Q: What does DFT-r2SCAN give for CaCuGa (Imm2)?
A: The colour CIELAB (L*) is 82, the colour CIELAB (a*) is -2, the colour CIELAB (b*) is 3 and the colour CIELAB (C*) is 4.

Q: What does DFT-r2SCAN give for ScTiCoIr (F-43m)?
A: The colour CIELAB (L*) is 78, the colour CIELAB (a*) is -2, the colour CIELAB (b*) is 0.00 and the colour CIELAB (C*) is 2.

Task: estimate the DFT-r2SCAN result for Hf3Pd4P3 (Pnma, No. 62).
Answer: colour CIELAB (L*) 76, colour CIELAB (a*) 0.00, colour CIELAB (b*) 0.00 and colour CIELAB (C*) 0.00

Q: What does DFT-r2SCAN give for Sr2Pd4Ga3Sb (P-4m2, No. 115)?
A: The colour CIELAB (L*) is 85, the colour CIELAB (a*) is -1, the colour CIELAB (b*) is 12 and the colour CIELAB (C*) is 12.